Calculated properties

Cs2MoS4 [Pnma]; r²SCAN+rVV10; zz component of the Mo electric-field-gradient tensor in its principal axis system: -0.59 ×10²¹ V/m²; Mo-site field-gradient asymmetry parameter: 0.79; magnitude of the Mo quadrupole coupling constant: 0.316 MHz; highest zero-field quadrupole resonance frequency of the Mo nuclei: 0.087 MHz
SrCaRhCu [Amm2]; r2SCAN meta-GGA; zz component of the Sr electric-field-gradient tensor in its principal axis system: 4.18 ×10²¹ V/m²; Sr-site field-gradient asymmetry parameter: 0.03; magnitude of the Sr quadrupole coupling constant: 30.9 MHz; highest zero-field quadrupole resonance frequency of the Sr nuclei: 5.14 MHz; zz component of the Ca electric-field-gradient tensor in its principal axis system: -2.09 ×10²¹ V/m²; Ca-site field-gradient asymmetry parameter: 0.75
Nb₆VRu [I4/mmm]; r2SCAN meta-GGA; zz component of the V electric-field-gradient tensor in its principal axis system: -2.68 ×10²¹ V/m²; V-site field-gradient asymmetry parameter: 0.04; magnitude of the V quadrupole coupling constant: 3.37 MHz; highest zero-field quadrupole resonance frequency of the V nuclei: 0.723 MHz; zz component of the Ru electric-field-gradient tensor in its principal axis system: -0.74 ×10²¹ V/m²; Ru-site field-gradient asymmetry parameter: 0.05
Ag8Se2S [Cm]; r2SCAN meta-GGA; zz component of the Se electric-field-gradient tensor in its principal axis system: 8.44 ×10²¹ V/m²; Se-site field-gradient asymmetry parameter: 0.74; zz component of the S electric-field-gradient tensor in its principal axis system: 7.38 ×10²¹ V/m²; S-site field-gradient asymmetry parameter: 0.65; magnitude of the S quadrupole coupling constant: 12.4 MHz; highest zero-field quadrupole resonance frequency of the S nuclei: 6.61 MHz